Al2GaMgSr (Imm2); DFT (r2SCAN) (remark: metallic, and in good metals electrons carry most of the heat); electronic contribution to the thermal conductivity at room temperature (Wiedemann–Franz law): 53 W m⁻¹ K⁻¹; B/G: 1.20; vl: 5.72 km/s; shear wave velocity: 3.60 km/s; Debye sound velocity vD: 3.96 km/s; Debye characteristic temperature: 416 K; minimal lattice thermal conductivity (k_min): 0.89 W m⁻¹ K⁻¹
Ti4GeC3 MAX phase; DFT (r2SCAN) (remark: metallic, and in good metals electrons carry most of the heat); electronic contribution to the thermal conductivity at room temperature (Wiedemann–Franz law): 36 W m⁻¹ K⁻¹; B/G: 1.32; vl: 8.73 km/s; shear wave velocity: 5.36 km/s; Debye sound velocity vD: 5.92 km/s; Debye characteristic temperature: 775 K; minimal lattice thermal conductivity (k_min): 2.1 W m⁻¹ K⁻¹
Ca2ZnGa3Al4 (P-4m2); DFT (r2SCAN) (remark: metallic, and in good metals electrons carry most of the heat); electronic contribution to the thermal conductivity at room temperature (Wiedemann–Franz law): 31 W m⁻¹ K⁻¹; B/G: 2.02; vl: 5.27 km/s; shear wave velocity: 2.88 km/s; Debye sound velocity vD: 3.21 km/s; Debye characteristic temperature: 354 K; minimal lattice thermal conductivity (k_min): 0.84 W m⁻¹ K⁻¹
Zn2Ho (Imma); DFT (r2SCAN) (remark: metallic, and in good metals electrons carry most of the heat); electronic contribution to the thermal conductivity at room temperature (Wiedemann–Franz law): 24 W m⁻¹ K⁻¹; B/G: 1.62; vl: 4.04 km/s; shear wave velocity: 2.35 km/s; Debye sound velocity vD: 2.61 km/s; Debye characteristic temperature: 289 K; minimal lattice thermal conductivity (k_min): 0.68 W m⁻¹ K⁻¹
Al4IrSrSi2 (P4/mmm); DFT (r2SCAN) (remark: metallic, and in good metals electrons carry most of the heat); electronic contribution to the thermal conductivity at room temperature (Wiedemann–Franz law): 25 W m⁻¹ K⁻¹; B/G: 1.66; vl: 6.00 km/s; shear wave velocity: 3.47 km/s; Debye sound velocity vD: 3.85 km/s; Debye characteristic temperature: 433 K; minimal lattice thermal conductivity (k_min): 1.0 W m⁻¹ K⁻¹
CaLa2Mg3 (P4/mmm); DFT (r2SCAN) (remark: metallic, and in good metals electrons carry most of the heat); electronic contribution to the thermal conductivity at room temperature (Wiedemann–Franz law): 12 W m⁻¹ K⁻¹; B/G: 1.77; vl: 3.97 km/s; shear wave velocity: 2.25 km/s; Debye sound velocity vD: 2.50 km/s; Debye characteristic temperature: 236 K; minimal lattice thermal conductivity (k_min): 0.47 W m⁻¹ K⁻¹
BaRu4P12 (Im-3); DFT (r2SCAN) (remark: metallic, and in good metals electrons carry most of the heat); electronic contribution to the thermal conductivity at room temperature (Wiedemann–Franz law): 8.4 W m⁻¹ K⁻¹; B/G: 1.57; vl: 7.32 km/s; shear wave velocity: 4.30 km/s; Debye sound velocity vD: 4.76 km/s; Debye characteristic temperature: 565 K; minimal lattice thermal conductivity (k_min): 1.4 W m⁻¹ K⁻¹
Zn2ZrY (P4/mmm); DFT (r2SCAN) (remark: metallic, and in good metals electrons carry most of the heat); electronic contribution to the thermal conductivity at room temperature (Wiedemann–Franz law): 13 W m⁻¹ K⁻¹; B/G: 2.20; vl: 4.59 km/s; shear wave velocity: 2.44 km/s; Debye sound velocity vD: 2.73 km/s; Debye characteristic temperature: 298 K; minimal lattice thermal conductivity (k_min): 0.71 W m⁻¹ K⁻¹